DFT results

| Formula | Symmetry | Theory | Bulk modulus [GPa] | expt. |
|---|---|---|---|---|
| SrBa2S3 | P-3m1, No. 164 | PET-MAD-S 1.6+D3(BJ) (machine-learned potential) | 49 | - |
| PtPd2Ba2 | Immm, No. 71 | r2SCAN meta-GGA | 64 | - |
| Ag2NOF7 | P1, No. 1 | r2SCAN+rVV10 | 17 | - |
| Sr2Au3Ga | Pmm2 | r2SCAN meta-GGA | 56 | - |
| antifluorite Be2B | - | B3LYP | 148 | bulk modulus 126 GPa (ceramic, ultrasonic velocity) |
| GaSnTe | R-3m | r2SCAN+rVV10 | 28 | - |
| CaSb4Te7 | P-3m1, No. 164 | r2SCAN+rVV10 | 32 | - |
| In2PbO5 | Pnma, No. 62 | r2SCAN meta-GGA | 121 | - |
| La2C2O | C2/c | r2SCAN meta-GGA | 74 | - |
| Ti2CS | P63/mmc | r2SCAN meta-GGA | 189 | bulk modulus 145 GPa (sound velocities) |
| LuInW2O8 | P-3m1 | DFT (PBEsol) | 36 | - |
| Hg6SSe2Te3 | P3m1, No. 156 | DFT (PBEsol) | 46 | - |
| BaZnO2 | P3121 | DFT (PBEsol) | 93 | - |
| Sn2InPt2RuY3 | Amm2, No. 38 | r2SCAN meta-GGA | 114 | - |
| Zn3CdSe4 | P2_1, No. 4 | r2SCAN+rVV10 | 64 | - |
| MgLiRbS2 | I-4m2, No. 119 | DFT (PBEsol) | 28 | - |